Calculated properties

Task: estimate the mBJ result for anti-CdCl2-type Cs2O (at 3 GPa).
Answer: electron effective mass m* 0.57 mₑ

Task: estimate the DFT-r2SCAN result for HfMnAs2 in P63mc.
Answer: formation energy -0.78 eV/atom

Q: What does DFT-r2SCAN give for CaPdH in P213?
A: The volume is 15.2 Å³ per atom.

Task: estimate the DFT-r2SCAN result for tetragonal ordered Si0.5Ge0.25Sn0.25 in P-4m2 (-1.5% biaxial strain in the (001) plane, other dimensions held).
Answer: nearest-neighbor distance averaged over all atoms 2.448 Å, shortest center-to-vertex distance in the Si coordination polyhedron 2.416 Å and maximum distance from Si to its first-shell neighbors 2.545 Å

Q: What does DFT-r2SCAN give for tetragonal LiOsAl2 in P4/mmm?
A: The intrinsic resistivity at 300 K is 16.4 μΩ-cm.

Task: estimate the r2SCAN+rVV10 result for trigonal LuCuSe2 in P3m1.
Answer: volume 21.9 Å³ per atom

Q: What does DFT-PBEsol give for orthorhombic ordered Si0.5Ge0.5 in Pmma (-1.5% biaxial strain in the (001) plane, other dimensions held) (remark: doubtful: the gap is so narrow that the bands may be crossed or inverted)?
A: The calculated lowest direct bandgap is 0.474 eV.

Q: What does DFT-PBE give for hexagonal TlVCl3 in P63/mmc?
A: The calculated band-gap energy is 1.23 eV.

Task: estimate the DFT-r2SCAN result for tetragonal LaMn2Ga2 in I4/mmm.
Answer: maximum local moment m_max 3.79 Bohr magnetons, saturation magnetization 0.00 T, modulus of the electron spin polarization P(E_F) 0.0 % and energy of the lowest non-ferromagnetic order relative to the ferromagnetic state -232.3 meV per magnetic atom

Task: estimate the DFT-r2SCAN result for γ-GaSe.
Answer: calculated Kane parameter E_p for the transition across the lowest direct bandgap 2.52 eV

Task: estimate the DFT-r2SCAN result for orthorhombic ordered InSe0.5S0.5 in Pmn21 (+1.6% biaxial strain in the (001) plane, other dimensions held).
Answer: hole effective mass (harmonic mean over directions) 0.653 mₑ, strain energy E_s 2.179 meV/atom and mean in-plane stress σ_∥ (positive = tensile) 0.854 GPa

Task: estimate the DFT (LDA) result for zinc-blende ZnS in F-43m (+2.4% biaxial strain in the (001) plane).
Answer: electron effective mass m* 0.16 mₑ
When unstrained ZnS (zincblende, F-43m) is measured, the electron mass is 0.34 m_e (average mass at zone centre).

Q: What does r2SCAN+rVV10 give for a sheet of graphite (C) in P63/mmc (2 layers)?
A: The cleaving energy is 0.40 J/m^2.

Q: What does DFT-r2SCAN give for trigonal Ca6N3H2I in P-3m1?
A: The ε_∞ (r2SCAN) is 5.04.

Task: estimate the DFT-r2SCAN result for Nd2Ti2O7 in I4/mmm.
Answer: calculated density 5.62 g/cm3 and signed distance to the hull of all other phases (positive above) 66 meV/atom
Experimentally, Nd2Ti2O7 (P21/m) has a density of 5850 kg/m³.

Task: estimate the r2SCAN+rVV10 result for Pb2V2O7 in P21/c.
Answer: mean refractive index change per unit pressure 16.75 10⁻³ per GPa, maximum stress-optic coefficient 16.82 per TPa, maximum acousto-optical figure of merit n⁶p²/(ρv³) for longitudinal sound waves 22.7 10⁻¹⁵ s³/kg and highest value of the Brillouin figure n⁷p²/(ρv) 459 10⁻⁹ m² s/kg